When Ir$_6$Ge (P2$_1$/m) is calculated with r2SCAN, the total spin moment per formula unit is 0.00 μB. We ran r2SCAN on VMo$_2$CrAl$_6$Si$_2$ (P1) and found that its net moment is 0.00 μB/formula unit. We ran r2SCAN on MnAl2 (I41/amd) and found that its total magnetization is 2.8 μB per formula unit. When CrTiN$_2$ (P4/mmm) is calculated with PBE, the total magnetization is 0.00 μB per formula unit. When TiNi$_4$As$_2$ (P4$_2$/mnm) is calculated with r2SCAN, the net moment per formula unit is 0.80 μB. We ran OFR2 on Fe$_4$CoPd$_2$Ni (P4/mmm) (remark: another spin order may be lower) and found that its magnetic moment is 13.87 μB per formula unit. We ran r2SCAN on TiTaVO7 (P213) and found that its total magnetic moment per formula unit is 0.00 μB. When Ba$_2$BiScO$_6$ (Fm$\bar{3}$m) is calculated with r2SCANh, the magnetic moment is 0.00 μB per formula unit.